DFT results

tetragonal LaRh2SbAs [P4/nmm, #129] by r²SCAN => C11 199 GPa, C12 78.6 GPa, C13 104 GPa, C33 198 GPa, C44 53.2 GPa, C66 34.2 GPa
monoclinic Sc3Se2S2 [C2/m, #12], +3% biaxial strain in the (001) plane by GGA-PBEsol => lowest optical phonon frequency at Γ (imaginary shown as negative) 99.86 1/cm